Calculated properties

Formula & Symmetry & Method & Result \\
\hline
BaAsBr & Cc, No. 9 & SevenNet-l3i5 (machine-learned potential) & unit-cell volume (12 atoms) 412.0 Å³ \\
NiNbAs & P-62m, No. 189 & MACE-MPA-0 (machine-learned potential) & unit-cell volume (9 atoms) 129.2 Å³ \\
Sn$_2$Cu$_4$Ti$_3$ & P-62m, No. 189 & HSE12s & unit-cell volume 143.9 Å³; number of atoms in the cell 9; volume per atom 15.99 Å³ \\
RhRu$_3$Ta$_2$B$_4$ & P1, No. 1 & PBE & unit-cell volume 113.9 Å³; number of formula units Z 1 \\
BiScO$_3$ & R3c, No. 161 & SevenNet-l3i5 (machine-learned potential) & unit-cell volume (hexagonal axes) 420.6 Å³; number of formula units Z 6 \\
SrPb3Zr2S4Te4 & Amm2 & PBEsol & unit-cell volume (28 atoms) 790.3 Å³ \\
ZnBaS$_2$ & P4$_2$/m, No. 84 & optB88-vdW & unit-cell volume (Z = 2) 253.6 Å³ \\
SnSc$_2$YB & P4/mmm, No. 123 & r2SCAN & unit-cell volume (Z = 1) 109.4 Å³ \\
Zn3STeSe & Cc & PET-OMAD-S (machine-learned potential) & unit-cell volume (Z = 4) 550.4 Å³ \\
CoPtSi$_4$ & R-3m, No. 166 & LDA & unit-cell volume (hexagonal axes) 251.2 Å³; number of formula units Z 3 \\
Sn$_2$SrSbAs & C2/m, No. 12 & r2SCAN50 & unit-cell volume (20 atoms) 597.2 Å³ \\
Tl$_7$Tm & Im-3m, No. 229 & r2SCAN & unit-cell volume (Z = 2) 453.4 Å³; volume per atom 28.34 Å³ \\